C<sub>2</sub>H<sub>7</sub>GdO<sub>8</sub>S (P-1) | r²SCAN+rVV10 | elastic constant C<sub>44</sub> 14.0 GPa | elastic constant C<sub>55</sub> 30.1 GPa | elastic constant C<sub>66</sub> 24.8 GPa | elastic constant C<sub>14</sub> 0.2 GPa | elastic constant C<sub>15</sub> 0.6 GPa | elastic constant C<sub>16</sub> 0.1 GPa
CaP<sub>2</sub>N<sub>4</sub> (Cc) | DFT-r2SCAN | elastic constant C<sub>44</sub> 105 GPa | elastic constant C<sub>55</sub> 125 GPa | elastic constant C<sub>66</sub> 61.9 GPa | elastic constant C<sub>15</sub> 2.5 GPa | elastic constant C<sub>25</sub> 36.9 GPa | elastic constant C<sub>35</sub> -3.5 GPa
CaNi<sub>2</sub>FeP<sub>3</sub>O<sub>12</sub> (Imma) | r²SCAN+U | elastic constant C<sub>44</sub> 55.5 GPa | elastic constant C<sub>55</sub> 71.8 GPa | elastic constant C<sub>66</sub> 52.1 GPa
NdTeCl (P4/nmm) | r²SCAN+rVV10 | elastic constant C<sub>11</sub> 100 GPa | elastic constant C<sub>12</sub> 53.8 GPa | elastic constant C<sub>13</sub> 43.0 GPa | elastic constant C<sub>33</sub> 122 GPa | elastic constant C<sub>44</sub> 31.7 GPa | elastic constant C<sub>66</sub> 50.9 GPa
Nb<sub>4</sub>Bi<sub>5</sub>AgO<sub>18</sub> (Cm) | DFT-r2SCAN | elastic constant C<sub>11</sub> 171 GPa | elastic constant C<sub>12</sub> 48.5 GPa | elastic constant C<sub>13</sub> 22.1 GPa | elastic constant C<sub>22</sub> 113 GPa | elastic constant C<sub>23</sub> 30.0 GPa | elastic constant C<sub>33</sub> 135 GPa
manganese(II) niobate (C2/m) | r²SCAN+U | elastic constant C<sub>46</sub> -1.8 GPa
Eu<sub>3</sub>O<sub>4</sub>Br (Cmcm) | DFT-r2SCAN | elastic constant C<sub>11</sub> 148 GPa | elastic constant C<sub>12</sub> 64.8 GPa | elastic constant C<sub>13</sub> 58.5 GPa | elastic constant C<sub>22</sub> 167 GPa | elastic constant C<sub>23</sub> 71.2 GPa | elastic constant C<sub>33</sub> 178 GPa
krauskopfite (BaSi<sub>2</sub>O<sub>4</sub>(OH)<sub>2</sub>·2H<sub>2</sub>O) | DFT-r2SCAN | elastic constant C<sub>46</sub> 8.0 GPa
VSbO<sub>2</sub> (C2/m) | r²SCAN+U | elastic constant C<sub>46</sub> -5.2 GPa
RuAgF<sub>6</sub> (R-3) | DFT-r2SCAN | elastic constant C<sub>11</sub> 26.2 GPa | elastic constant C<sub>12</sub> 7.7 GPa | elastic constant C<sub>13</sub> 14.0 GPa | elastic constant C<sub>33</sub> 26.1 GPa | elastic constant C<sub>44</sub> 14.1 GPa | elastic constant C<sub>14</sub> -6.5 GPa
SnBi<sub>2</sub>BaS<sub>6</sub> (R3) | r²SCAN+rVV10 | elastic constant C<sub>15</sub> 5.5 GPa
VZnLa<sub>2</sub>O<sub>6</sub> (P2<sub>1</sub>/c) | r²SCAN+U | elastic constant C<sub>11</sub> 290 GPa | elastic constant C<sub>12</sub> 123 GPa | elastic constant C<sub>13</sub> 129 GPa | elastic constant C<sub>22</sub> 214 GPa | elastic constant C<sub>23</sub> 110 GPa | elastic constant C<sub>33</sub> 257 GPa
AlZnMg<sub>3</sub> (C2/m) | DFT-r2SCAN | elastic constant C<sub>11</sub> 73.2 GPa | elastic constant C<sub>12</sub> 32.2 GPa | elastic constant C<sub>13</sub> 45.9 GPa | elastic constant C<sub>22</sub> 99.3 GPa | elastic constant C<sub>23</sub> 26.1 GPa | elastic constant C<sub>33</sub> 69.8 GPa
NiCu<sub>2</sub>PS<sub>4</sub> (I-4) | DFT-r2SCAN | elastic constant C<sub>16</sub> -0.8 GPa
PtBiBa<sub>2</sub>O<sub>6</sub> (Fm-3m) | DFT-r2SCAN | elastic constant C<sub>11</sub> 215 GPa | elastic constant C<sub>12</sub> 21.4 GPa | elastic constant C<sub>44</sub> 52.3 GPa
CrCoCuF<sub>6</sub> (P-31c) | r²SCAN+U | elastic constant C<sub>11</sub> 131 GPa | elastic constant C<sub>12</sub> 81.5 GPa | elastic constant C<sub>13</sub> 54.0 GPa | elastic constant C<sub>33</sub> 69.8 GPa | elastic constant C<sub>44</sub> 10.8 GPa | elastic constant C<sub>15</sub> -3.6 GPa